Simulation summary

HSE06 gives rhombohedral Ba3Mg3AsN2H3 in No. 146 a calculated energy band gap of 2.1 eV.
PBEsol gives Rb3TcO4 in I-42m (+1% uniaxial strain along [100]) an average volume per atom of 21 A^3/atom.
r2SCAN predicts that monoclinic barium silver silicide (Ba3Ag2Si2) in No. 12 has an interband ε2 averaged over 800–2500 nm of 16.
HISS predicts that the (010) surface of Pb5SSe2Te2 in I4mm (9.3 Å film) has a calculated energy band gap of 1.3 eV.
PBEsol gives the (100) surface of Sr2ZnPAs in P21/m (21.1 Å film) a VBM depth below vacuum of 3.1 eV.
r2SCAN+rVV10 gives monoclinic C3H18ClLaNO13P3 in No. 9 an average Bader volume per Cl atom of 31.9 Å³.
r2SCAN gives tetragonal intermetallic ScCd2Sn in No. 123 a CIELAB lightness L* of 84, a CIELAB a* (+ red, − green) of -2, a yellowness (b*) of 10 and a CIELAB chroma C* of 10.
r2SCAN gives triclinic V4MnNiIrSn in No. 1 a maximum atomic magnetic moment μ_max of 3.90 μ_B, a saturation magnetization of 0.09 T and a spin polarization ratio at the Fermi energy (absolute value) of 3 %.